NaKHgTe (space group F-43m); mBJ; mh* (harmonic average over directions): 0.522 m_e
Pd3AuBi2Sb6 (space group R-3); r²SCAN; volume-normalised absorption cross-section of a small spherical particle in water over 400–700 nm: 10 μm²/μm³; volume-normalised absorption cross-section of a small spherical particle in water over 700–1350 nm: 3.2 μm²/μm³
BiCuOTe (bismuth copper oxytelluride) (space group P4/nmm); r2SCAN+SOC (remark: The undoped crystal's own electrons and holes change the coefficient by 10 μV/K or more up to 10²⁰ per cm³ at 300 K, up to 10²⁰ at 600 K and up to 10²¹ at 900 K, and the second set's often at heavier doping and lower temperature too. Those values, of which some even have their sign reversed, hang on the overlap, and on giving electrons and holes the same relaxation time. r2SCAN can close a real gap. HSE06 gives these bands a gap of 0.20 eV); intrinsic electrical conductivity in the a direction divided by the relaxation time at room temperature: 8.5 ×10¹⁸ per Ω m s; intrinsic electrical conductivity in the a direction divided by the relaxation time at 600 K: 19 ×10¹⁸ per Ω m s; intrinsic electrical conductivity in the a direction divided by the relaxation time at 900 K: 32 ×10¹⁸ per Ω m s; intrinsic c-axis conductivity per unit relaxation time (σc/τ) at room temperature: 3.9 ×10¹⁸ per Ω m s; intrinsic c-axis conductivity per unit relaxation time (σc/τ) at T = 600 K: 8.8 ×10¹⁸ per Ω m s; intrinsic c-axis conductivity per unit relaxation time (σc/τ) at T = 900 K: 15 ×10¹⁸ per Ω m s
Yb (space group Im-3m); r²SCAN; volume-normalised absorption cross-section of a small spherical particle in water over 400–700 nm: 24 μm²/μm³; volume-normalised absorption cross-section of a small spherical particle in water over 700–1350 nm: 6.0 μm²/μm³
cubic indium phosphide (110) on a ferroelectric orthorhombic zirconia(110) substrate; r2SCAN+rVV10; W_sep: 0.83 J/m²; minimum atom–atom distance between film and substrate: 2.19 angstrom; interface dipole barrier: 1.22 eV
GaAl2P3 (space group Imm2), at 2 GPa; PET-OMAD-S (machine-learned potential); atomic volume: 20 Å³ per atom
CsPu(AsO4)2 (space group P-3); r²SCAN; 300 K effective density of valence-band states NV: 6.1e+20 per cm³; energy separation to the next valence band of the same spin: 0.00 eV; depth of the opposite-spin valence-band top below the VBM: 0.27 eV
RuGaGe (space group F-43m); GGA-PBEsol; softest optical mode frequency at q = 0 (negative if unstable): 182.2 cm-1
In7GaO12 (space group C2/c), (21-1) surface, ending in 3 O over 2 O, from the bulk band edges; HSE; surface electron affinity χ: 4.9 eV
C22H15Cl2O6P (space group P1); r2SCAN+rVV10; elastic modulus c44: 6.9 GPa; elastic modulus c55: 5.0 GPa; elastic modulus c66: 4.5 GPa; elastic modulus c14: -1.8 GPa; elastic modulus c15: -0.3 GPa; elastic modulus c16: -0.1 GPa
BaSF (space group C2/m); DFT-LDA (remark: without LO-TO splitting); ω_max(Γ): 502 cm-1
AgRhGeS4 (space group Imma), Sb substituting for S (next to 1 Ag, 1 Ge and 2 Rh), 1 in 16; optB86b-vdW (remark: doubtful); total spin moment per cell: 0.000 μ_B; maximum site-projected spin moment: 0.000 μ_B
chalcopyrite silver thioaluminate (space group I-42d), under biaxial strain of +1.2% in the (110) plane; PET-OMat-S (machine-learned potential) (remark: without LO-TO splitting); ω_max(Γ): 414 cm-1
Cs2AgPbF6 (space group Fm-3m); r²SCAN; principal EFG component Vzz at the Cs site: 0.00 ×10²¹ V/m²; principal EFG component Vzz at the Ag site: 0.00 ×10²¹ V/m²; principal EFG component Vzz at the Pb site: 0.00 ×10²¹ V/m²; principal EFG component Vzz at the F site: 10.1 ×10²¹ V/m²; η of the EFG at F: 0.00
Mg2RhPt (space group P4/mmm); r²SCAN; maximum ρλ over the transport axes: 14.0 ×10⁻¹⁶ Ω m²
Ga0.933P0.067N (space group P6_3mc), random solid solution; r²SCAN (remark: The cell didn't keep the structure that is given, since its atoms moved up to 0.9 Å from their sites, so its values are those of a distorted form; The semilocal gap was 1.04 eV narrower at other k-points than at the end members' valleys, so the gap is too wide by about that); heat of mixing: 3.5 meV per atom; interaction parameter of mixing Ω_mix: 0.113 eV per shared site; ρ: 5.91 g/cm3; unit-cell volume increase over the Vegard value: -4.4 %